Simulation summary

Crystal & Symmetry & Functional & Magnetic moment [μB per atom] \\
\hline
Co$_{2}$ZnSn & I4/mmm & r2SCAN & 0.31 \\